DFT results

According to DFT (r2SCAN), SmRu$_2$CP [Cmcm, No. 63] has an interband ε2 (3 eV) of 16 and an interband ε2 (5 eV) of 9.2. At the r2SCAN+U level, FeTaO$_4$ [P2/c, No. 13] shows an energy above hull of 0.0 meV/atom, a density of 7.61 g/cm³ and a formation energy with spin-orbit coupling of -2.590 eV/atom. According to DFT (r2SCAN), RhZn$_{13}$ [C2/m, No. 12] has a field gradient Vzz (Rh) of -1.04 ×10²¹ V/m² and a field gradient's asymmetry (Rh) of 0.44. According to r2SCAN+rVV10, the δ-NbN(100)/Ti$_5$Si$_4$(001) interface has a work of separation of 2.59 J/m², a shortest distance across of 1.78 Å and a contact potential of -0.995 eV. According to DFT (r2SCAN), Sc$_4$Mo$_2$Zn$_3$C$_3$ [C2/c, No. 15] has a states at the Fermi level per eV per atom of its element (Sc 3d) of 0.60, a states at the Fermi level per eV per atom of its element (Mo 4d) of 0.75, a states at the Fermi level per eV per atom of its element (Zn 3d) of 0.010 and a states at the Fermi level per eV per atom of its element (C 2p) of 0.19. According to DFT (r2SCAN), Pd4Sn3 [I4/mmm] (remark: elastically unstable) has an elastic constant (C11) of 118 GPa, an elastic constant (C12) of 107 GPa, an elastic constant (C13) of 109 GPa, an elastic constant (C33) of 195 GPa, an elastic constant (C44) of -3.0 GPa and an elastic constant (C66) of 15.3 GPa. At the r2SCAN+rVV10 level, the SrTiO$_3$(100)/PbSe(100) interface shows a work of separation of 0.56 J/m², a shortest distance across of 2.72 Å and an interface dipole of 0.01 eV. At the r2SCAN+rVV10 with HSE06 band edges level, Cmcm TiSi2(010) on P63mc InN(10-10) (remark: this method failed a lab check: a barrier's change between two metals on one substrate) shows an electron barrier of -0.76 eV and a hole barrier of 1.44 eV. At the hybrid DFT (HSE06) level, a N$_{\mathrm{O}}$ center in β-GaAlO$_3$ (on the 4i (0.5, 0, 0.24) site) shows a transition level above valence band (+1/0) of 1.48 eV, a transition level below conduction band (+1/0) of 3.71 eV, a transition level above valence band (0/-1) of 3.05 eV and a transition level below conduction band (0/-1) of 2.14 eV. According to an optimally tuned hybrid (PBE-based), α-Sr$_3$(PO$_4$)$_2$ [R$\bar{3}$m, No. 166] has a tuned share of exact exchange at short range of 34.2 % and a spread of the Wannier function that it's tuned on of 2.01 Å². According to DFT (r2SCAN), NdCuO2 [R-3m] has a shear modulus of 28.7 GPa, a Young's modulus of 79.6 GPa, a Poisson ratio of 0.39, a density of 5.78 g/cm³, a hydrostatic bulk modulus of 115 GPa and a universal anisotropy index of 4.2. At the hybrid DFT (HSE06) level, NaHF$_2$ [Pnnm, No. 58] shows a calculated band gap of 9.5 eV.